Simulation summary

r2SCAN gives ordered Ba0.5Ca0.5SnSb2 (P2_1/m) a cell volume V (80 atoms) of 2682 Å³ and a volume per atom of 33.53 Å³.